Computed values

When hexagonal InTi4SiC2 (space group P-6m2) is calculated with DFT-PBEsol, the volume of the conventional unit cell is 109.0 Å³ and the number of atoms in the cell is 8.
We ran rVV10 on monoclinic C2N4O4Se3 (space group C2/c) and found that its volume of the conventional unit cell is 824.9 Å³ and its number of atoms in the cell is 52.
We ran EAM (force field) on orthorhombic PdPtFe2 (space group Pmm2) and found that its volume of the conventional unit cell (12 atoms) is 154.7 Å³.
When tetragonal Ga5FeTa (space group P4/mmm) is calculated with DFT-PBEsol, the volume of the conventional unit cell (7 atoms) is 105.2 Å³.
When rhombohedral Ti3O (space group R-3c) is calculated with vdW-DF2, the volume of the conventional unit cell (hexagonal axes) is 345.7 Å³ and the number of atoms in the cell is 24.
We ran DFT-r2SCAN on cubic NpSb (space group Fm-3m) and found that its volume of the conventional unit cell is 249.3 Å³, its number of atoms in the cell is 8 and its volume per atom is 31.16 Å³.
When monoclinic Er3GdS5Se (space group P2_1/m) is calculated with PBE+U, the volume of the conventional unit cell is 471.0 Å³ and the number of atoms in the cell is 20.
When triclinic MnRbF6 (space group P-1) is calculated with DFT-r2SCAN, the volume of the conventional unit cell is 118.3 Å³, the number of formula units Z is 1 and the volume per atom is 14.79 Å³.
When monoclinic Ga4NP2As (space group Pm) is calculated with DFT-PBEsol, the volume of the conventional unit cell (8 atoms) is 145.3 Å³.
When B1 AgCl is calculated with vdW-DF, the volume of the conventional unit cell is 192.8 Å³ and the number of atoms in the cell is 8.
When Sc4CoPt2Zn (space group R-3m) is calculated with DFT-r2SCAN, the volume of the conventional unit cell (hexagonal axes) is 417.1 Å³, the number of atoms in the cell is 24 and the volume per atom is 17.38 Å³.
We ran DFT-PBEsol on simple cubic Bi (space group Pm-3m) and found that its volume of the conventional unit cell (1 atom) is 33.48 Å³.
We ran MACE-MPA-0 (machine-learned potential) on tetragonal InZnHfSc (space group P4mm) and found that its volume of the conventional unit cell is 80.64 Å³ and its number of formula units Z is 1.
We ran DFT-r2SCAN on tetragonal Al2Pd2Sr (space group I4/mmm) and found that its volume of the conventional unit cell (Z = 2) is 205.7 Å³.
When Cs2LiGdI6 (space group R-3m) is calculated with DFT-PBE, the volume of the conventional unit cell (hexagonal axes) is 2727 Å³, the number of atoms in the cell is 60 and the volume per atom is 45.45 Å³.
When LiClO4 (space group Pnma) is calculated with r2SCANh, the volume of the conventional unit cell (24 atoms) is 281.0 Å³.
We ran B3LYP on cubic Pb2CsFrF6 (space group Fm-3m) and found that its volume of the conventional unit cell (Z = 4) is 955.4 Å³ and its volume per atom is 23.89 Å³.
We ran DFT-HSE06 on La4Ni2Zn2BC (space group I4/mmm) and found that its volume of the conventional unit cell is 436.5 Å³, its number of atoms in the cell is 20 and its volume per atom is 21.83 Å³.
When monoclinic TiWO4 (space group C2/m) is calculated with DFT-PBE, the volume of the conventional unit cell (Z = 4) is 284.5 Å³.
When orthorhombic Hf23AuO48 (space group Imm2) is calculated with DFT-r2SCAN, the volume of the conventional unit cell is 3234 Å³, the number of atoms in the cell is 288 and the volume per atom is 11.23 Å³.
We ran PET-OMAD-S (machine-learned potential) on BiScO3 (space group R3c) and found that its volume of the conventional unit cell (hexagonal axes) is 404.7 Å³, its number of formula units Z is 6 and its volume per atom is 13.49 Å³.
When rhombohedral CrAgTe2 (space group R3m) is calculated with DFT-PBE, the volume of the conventional unit cell (hexagonal axes) is 317.9 Å³ and the number of atoms in the cell is 12.
When Pt4Zn3Al (space group Fmmm) is calculated with SevenNet-0 (machine-learned potential), the volume of the conventional unit cell is 472.8 Å³, the number of atoms in the cell is 32 and the volume per atom is 14.77 Å³.
We ran r2SCAN+D3(BJ)-ATM on tetragonal Al2BiLaO6 (space group I4mm) and found that its volume of the conventional unit cell is 217.5 Å³ and its number of atoms in the cell is 20.
When monoclinic CoGe (space group C2/m) is calculated with SevenNet-l3i5 (machine-learned potential), the volume of the conventional unit cell is 214.8 Å³ and the number of atoms in the cell is 16.
We ran DFT-PBEsol on tetragonal Nb2FeO3 (space group P4/mmm) and found that its volume of the conventional unit cell is 138.1 Å³ and its number of atoms in the cell is 12.
When orthorhombic SnIn2Rh6Ti3 (space group Immm) is calculated with DFT-PBEsol, the volume of the conventional unit cell (Z = 2) is 365.6 Å³ and the volume per atom is 15.23 Å³.
We ran AM05 on rhombohedral SrNa2GeS4 (space group R3c) and found that its volume of the conventional unit cell (hexagonal axes, Z = 18) is 3383 Å³.
We ran DFT-PBEsol on Cs2LiWF6 (space group Fm-3m) and found that its volume of the conventional unit cell (40 atoms) is 628.0 Å³.
When monoclinic TeSO4 (space group C2/c) is calculated with r2SCAN+rVV10, the volume of the conventional unit cell (24 atoms) is 448.1 Å³.
We ran B3LYP on cubic SiP2O7 (space group Pa-3) and found that its volume of the conventional unit cell (Z = 4) is 457.6 Å³.
We ran DFT-r2SCAN on hexagonal InNbErC (space group P6_3mc) and found that its volume of the conventional unit cell is 145.5 Å³, its number of formula units Z is 2 and its volume per atom is 18.19 Å³.